Simulation summary

La$_3$Au (space group Cmcm) / r2SCAN / volume of the conventional unit cell (16 atoms) 514.4 Å³
Hg$_5$Zn$_2$Se$_3$Te$_4$ (space group R3m) / PET-OMAD-S (machine-learned potential) / volume of the conventional unit cell (hexagonal axes) 1266 Å³ / number of formula units Z 3 / volume per atom 30.15 Å³
Be3AlH9 (space group Cc) / r2SCAN / volume of the conventional unit cell (Z = 4) 439.4 Å³
FeCoPdNi (space group P2/m) / EAM (force field) / volume of the conventional unit cell 48.99 Å³ / number of atoms in the cell 4